Simulation summary

According to r2SCAN, AlAsTe (Pca2₁) has an effective mass of electrons of 0.28 m₀. According to PET-OMat-S (machine-learned potential), MgSc₂Rh (P4/mmm) (remark: without LO-TO splitting) has a highest Γ-point phonon frequency of 238 1/cm.